First-principles data

CaZn2O3 [Cmc21] by PET-MAD, harmonic, on a structure that the potential relaxed and DFT didn't -> upper-to-lower edge frequency ratio of the lowest phonon band gap (machine-learning potential, 1 if no gap) 1.06, zero-point vibrational energy (ZPVE) from a machine-learning interatomic potential 57.2 meV per atom, MLIP vibrational entropy S_vib at 298 K 135.0 J/(mol K)
HfGaSbO6 [P321] by PET-MAD, harmonic, on a structure that the potential relaxed and DFT didn't -> upper-to-lower edge frequency ratio of the lowest phonon band gap (machine-learning potential, 1 if no gap) 1, zero-point vibrational energy (ZPVE) from a machine-learning interatomic potential 71.5 meV per atom, MLIP vibrational entropy S_vib at 298 K 155.7 J/(mol K)